First-principles data

Within r²SCAN, AlCu2Sc (space group Fm-3m, #225) is found to have a volume of the unit cell (16 atoms) of 233.6 Å³.
Within GGA-PBEsol, Rh2O3(II)-type aluminum oxide is found to have a conventional cell volume of 167.4 Å³ and a number of atoms in the cell of 20.
hexagonal niobium diboride was studied in GGA-PBEsol, where its unit cell volume equals 27.29 Å³ and its number of formula units Z equals 1.
BiPb3Ni3FeTi4 (space group R3m, #160) was studied in r²SCAN, where its conventional cell volume (hexagonal axes, 36 atoms) equals 659.9 Å³ and its volume per atom equals 18.33 Å³.
Rb4SeS5 (space group Cm, #8) was studied in TM, where its cell volume V (20 atoms) equals 592.5 Å³.
Al24In7LaP32 (space group P-43m, #215) was studied in r2SCANh, where its conventional cell volume equals 1400 Å³ and its number of atoms in the cell equals 64.
Ga5CoSc (space group P4/mmm, #123) was studied in GGA-PBEsol, where its volume of the unit cell (7 atoms) equals 108.7 Å³.
Within r²SCAN, InFe3 (space group P63/mmc, #194) is found to have a unit cell volume of 113.0 Å³, a number of formula units Z of 2 and a volume per atom of 14.13 Å³.
Within r²SCAN, FeNiSi4 (space group P4/mmm) is found to have a cell volume V (Z = 1) of 76.44 Å³.
Within r²SCAN, GdBaSb (space group P4/nmm, #129) is found to have a unit-cell volume (Z = 2) of 218.8 Å³ and a volume per atom of 36.47 Å³.
Within r²SCAN, ZrEuS3 (space group Pnma, #62) is found to have a cell volume of 458.8 Å³, a number of atoms in the cell of 20 and a volume per atom of 22.94 Å³.
Within GGA-PBEsol, Ga3PAsSb (space group P3m1, #156) is found to have a conventional cell volume of 568.5 Å³, a number of atoms in the cell of 24 and a volume per atom of 23.69 Å³.
ZnMnO3 (space group R-3) was studied in HSE, where its unit cell volume (hexagonal axes) equals 292.5 Å³ and its number of atoms in the cell equals 30.
Within GGA-PBE, Cr6PAs3 (space group Cmc21, #36) is found to have a cell volume of 562.8 Å³, a number of atoms in the cell of 40 and a volume per atom of 14.07 Å³.
Within r2SCAN+rVV10, chromium dioxide (space group I-42d, #122) is found to have a volume of the conventional unit cell of 190.3 Å³ and a number of formula units Z of 4.
Within PET-OMat-S (machine-learned potential), In6Cd6ZnMg3 (space group P1, #1) is found to have a cell volume of 380.5 Å³ and a number of formula units Z of 1.
Within r2SCAN+rVV10, Ca2CdO3 (space group Fddd) is found to have a cell volume V (96 atoms) of 1280 Å³.
NbCd2Cs3S6 (space group C2/c, #15) was studied in r2SCAN+rVV10, where its conventional cell volume equals 1572 Å³, its number of atoms in the cell equals 48 and its volume per atom equals 32.74 Å³.
Within PET-MAD-S 1.6 (machine-learned potential), WNb2TaO6 (space group R3, #146) is found to have a conventional cell volume (hexagonal axes, 30 atoms) of 340.6 Å³.
Within GGA-PBE, hafnium diselenide (space group Fm-3m, #225) is found to have a unit cell volume (Z = 4) of 282.6 Å³.
Within HSE, Pd3TeSe5 (space group R3, #146) is found to have a volume of the conventional unit cell (hexagonal axes, 27 atoms) of 562.2 Å³.
CuRu5 (space group P-6m2, #187) was studied in r²SCAN, where its unit cell volume equals 79.89 Å³ and its number of formula units Z equals 1.
Within MACE-MPA-0 (machine-learned potential), Ba4Mg4SiGe3 (space group Pm) is found to have a unit-cell volume (12 atoms) of 345.9 Å³.
Within DFT-LDA, L12 Ni3Fe (space group Pm-3m) is found to have a cell volume of 41.02 Å³, a number of formula units Z of 1 and a volume per atom of 10.25 Å³.
Within r²SCAN, CdZn36Mn2PtTe40 (space group P1) is found to have a unit cell volume (80 atoms) of 2306 Å³.
Within EAM (force field), L12 PtFe3 (space group Pm-3m) is found to have a unit cell volume of 47.73 Å³ and a number of formula units Z of 1.
Within GGA-PBEsol, iron(III) tantalate (space group Cmm2, #35) (remark: not the ground state) is found to have a unit cell volume (Z = 6) of 402.5 Å³.
La3Zn3Ga2 (space group Cmcm) was studied in r2SCAN+rVV10, where its unit cell volume equals 745.9 Å³ and its number of formula units Z equals 4.
ZnCd5SSe5 (space group Pm, #6) was studied in RPBE, where its volume of the conventional unit cell (Z = 1) equals 346.3 Å³.
Within HSE, HfNa2Cl4Br2 (space group C2/m, #12) is found to have a volume of the conventional unit cell of 575.7 Å³, a number of atoms in the cell of 18 and a volume per atom of 31.98 Å³.
Within RPBE, MgPbSeTe (space group P3m1, #156) is found to have a unit cell volume of 155.4 Å³ and a number of atoms in the cell of 4.
Within r²SCAN, Pt3RhW2 (space group Pmn21, #31) is found to have a conventional cell volume (Z = 2) of 179.9 Å³.